Simulation summary

Crystal  Space group  Method  Result
YMg3Pd  P21/m  DFT (r2SCAN)  second-order elastic constant C44 10.4 GPa; second-order elastic constant C55 17.2 GPa; second-order elastic constant C66 28.6 GPa; second-order elastic constant C15 8.2 GPa; second-order elastic constant C25 -2.6 GPa; second-order elastic constant C35 -8.2 GPa
Mn3Fe  Pmmm  DFT (r2SCAN)  second-order elastic constant C44 105 GPa; second-order elastic constant C55 65.6 GPa; second-order elastic constant C66 111 GPa
CaSiF6  Fm-3m  DFT (r2SCAN)  second-order elastic constant C11 181 GPa; second-order elastic constant C12 14.4 GPa; second-order elastic constant C44 11.6 GPa
FeOF  Pnma  r2SCAN+U  second-order elastic constant C44 48.1 GPa; second-order elastic constant C55 25.2 GPa; second-order elastic constant C66 58.1 GPa